compound & symmetry & system & measured & functional & remark & result \\
\hline
I4/mcm TiSb2(110) on Fm-3m NaI(100), fit 2 & - & - & - & r2SCAN+rVV10 & this method failed a lab check: work of separation & work of separation per unit area 0.272 J/m2 \\
Ag$_{2}$HgSiS$_{4}$ & #121 & silicon vacancy defect, optimal growth conditions for forming the defect & - & r2SCAN with HSE06 band edges & - & E$_{form}$ at the VBM (q = -2) 4.29 eV; E$_{form}$ at the VBM (q = -3) 6.21 eV; E$_{form}$ at the VBM (q = -4) 8.05 eV \\
monoclinic zirconia & - & complex of magnesium incorporated on the zirconium sublattice and carbon incorporated on the oxygen sublattice & - & r2SCAN & - & E$_{bind}$ for $\mathrm{C_{O}}^{••}$ + $\mathrm{Mg_{Zr}}$′′ ⇌ ($\mathrm{C_{O}}$–$\mathrm{Mg_{Zr}}$)$^{×}$ (energy cost of separating the pair) 1.78 eV; E$_{bind}$ for $\mathrm{C_{O}}^{×}$ + $\mathrm{Mg_{Zr}}$′′ ⇌ ($\mathrm{C_{O}}$–$\mathrm{Mg_{Zr}}$)′′ (energy cost of separating the pair) 0.49 eV; E$_{bind}$ for $\mathrm{C_{O}}$′′ + $\mathrm{Mg_{Zr}}$′′ ⇌ ($\mathrm{C_{O}}$–$\mathrm{Mg_{Zr}}$)′′′′ (energy cost of separating the pair) -1.27 eV \\
spinel nickel germanate & - & temperature: 300, grain: 50, mass of: O, mass: 64.0 & - & Boltzmann equation in r2SCAN+U, with O's mass set to 64 & without scattering by spins & κ$_{lat}$,b(300 K) from r²SCAN+U BTE calculations with the mass of one atomic species changed 23.68 W/mK; κ$_{L}$ along c at 300 K (r2SCAN+U BTE, modified mass for one element) 23.68 W/mK; average lattice thermal conductivity for a grain size of 50 nm at 300 K (BTE, r2SCAN+U, atomic mass of one element changed) 11.81 W/mK \\
C$_{4}$H$_{12}$Cl$_{2}$FeO$_{4}$ & #14 & - & - & r2SCAN+rVV10 & - & phonon free energy at 50 K 210 meV per atom; phonon free energy at 100 K 209 meV per atom; phonon free energy at 200 K 202 meV per atom; phonon free energy at 298 K 192 meV per atom; phonon free energy at 600 K 138 meV per atom; phonon free energy at 1000 K 29 meV per atom \\
BaSrCd$_{2}$Cr$_{4}$O$_{16}$ & #115 & - & - & HSE06 & - & ΔE$_{f}$ -1.73 eV atom⁻¹ \\
Sc$_{2}$FeGa & #123 & - & - & r2SCAN & - & critical temperature for antiferromagnetic order 901 K; mean-field transition temperature T$_{MF}$ 1280 K; paramagnetic Curie–Weiss temperature 1150 K \\
SrAlGe & #187 & neutral strontium vacancy defect, under strontium-rich conditions & - & r2SCAN & - & formation energy before relaxation 2.68 eV \\
La$_{3}$RhIn$_{3}$Si$_{2}$ & #189 & - & - & r2SCAN & - & main component V$_{zz}$ of the EFG tensor at In -14.9 ×10²¹ V/m²; asymmetry parameter of the electric field gradient at In 0.17; absolute value of the nuclear quadrupole coupling constant of indium 278 MHz; max. NQR freq. (In) 46.2 MHz; main component V$_{zz}$ of the EFG tensor at Si -4.82 ×10²¹ V/m²; asymmetry parameter of the electric field gradient at Si 0.00 \\
LiCrV(P$_{2}$O$_{7}$)$_{2}$ & #1 & - & - & r2SCAN+U & - & effective hole mass parallel to a 3.1 mₑ \\
RaIn$_{2}$Te$_{4}$ & #97 & - & - & r2SCAN+rVV10 & - & convex hull distance ΔE$_{hull}$ 9 meV per atom; crystal binding energy relative to isolated atoms 3.35 eV atom⁻¹; crystallographic density D$_{x}$ 5.89 g/cm³; energy of formation including the spin-orbit interaction -0.922 eV atom⁻¹ \\
Y$_{2}$Cu$_{7}$Al & #115 & - & - & r2SCAN & - & reflectance at 450 nm 49 %; reflectance at 550 nm 63 %; reflectance at 633 nm 74 %; reflectance at 650 nm 75 % \\
Ba$_{4}$Co$_{6}$F$_{19}$ & #5 & - & - & HSE06 & - & maximum absolute site-projected moment within Co spheres 2.64 Bohr magnetons \\
Hf$_{2}$FePtSb$_{2}$ & #122 & 600 K & - & r2SCAN & - & lattice contribution to the thermal conductivity along a within one grain of size 100 nm 3.4 W/mK; grain-interior phonon thermal conductivity parallel to b at 100 nm grain size 3.4 W/mK; grain-interior phonon thermal conductivity parallel to c at 100 nm grain size 3.1 W/mK \\
Ba$_{2}$Rh$_{3}$O$_{9}$ & #197 & - & - & r2SCAN & - & shortest Rh–O distance 1.96 Å; shortest Ba–O distance 2.62 Å \\
Fr$_{2}$(O$_{2}$)F$_{6}$ & #1 & - & - & r2SCAN & - & 2p orbital population per O atom (occupied states) 3.4; mean energy of the filled oxygen 2p states measured from the valence band edge -6.82 eV; 2p orbital population per F atom (occupied states) 5.4; mean energy of the filled fluorine 2p states measured from the valence band edge -1.60 eV \\
CaNi$_{2}$CuGa$_{4}$ & #166 & - & - & r2SCAN & - & Ca 3d PDOS at E$_{F}$ (states/eV/Ca atom) 0.32; Ni 3d PDOS at E$_{F}$ (states/eV/Ni atom) 0.48; Cu 3d PDOS at E$_{F}$ (states/eV/Cu atom) 0.12; Ga 4s PDOS at E$_{F}$ (states/eV/Ga atom) 0.042; Ga 4p PDOS at E$_{F}$ (states/eV/Ga atom) 0.34 \\
Ca$_{2}$Au$_{3}$Zn$_{5}$ & #115 & - & - & r2SCAN & - & interband contribution to ε$_{2}$ at 0.5 eV 88; interband contribution to ε$_{2}$ at 0.75 eV 74; interband contribution to ε$_{2}$ at 1 eV 35; interband contribution to ε$_{2}$ at 1.25 eV 24; interband contribution to ε$_{2}$ at 1.5 eV 16; interband contribution to ε$_{2}$ at 2 eV 14 \\
CaNi$_{3}$AlB & #191 & - & - & r2SCAN & - & unscreened plasma frequency 3.32 eV; square root of the mean-square Fermi velocity 3.41 ×10⁵ m/s; resistivity–mean free path product (ρλ) 18.2 ×10⁻¹⁶ Ω m²; lowest plasma frequency ω$_{p}$ 2.81 eV; highest plasma frequency ω$_{p}$ in any direction 4.14 eV; ρ × λ (best axis) 16.4 ×10⁻¹⁶ Ω m² \\
vanadium & #229 & spin-paired calculation & V (Im-3m): bulk modulus 158 GPa & r2SCAN & - & bulk modulus 194 GPa \\
cesium cadmium nitrite & #146 & - & - & r2SCAN & - & Raman shift Δν̃ of the most intense peak 124 cm-1; percent area of the most intense Raman band 18; Raman scattering efficiency S of the strongest mode 120 ×10⁻⁹ per cm per sr; Raman efficiency (total) 660 ×10⁻⁹ per cm per sr; mean ε$_{∞}$ 2.87 \\
Be$_{2}$B$_{2}$O$_{5}$ & #43 & - & - & r2SCAN & - & magnetic moment 0.00 μB/atom \\
AgPtF$_{5}$ & #15 & - & - & HSE06 + SOC & - & undoped conductivity σ divided by scattering time τ at 900 K 0.00026 ×10¹⁸ per Ω m s \\
TaMoS$_{3}$Se & #26 & two-dimensional structure, 1-layer & - & r2SCAN+D3(BJ) & - & energy of cleavage 0.46 J/m2 \\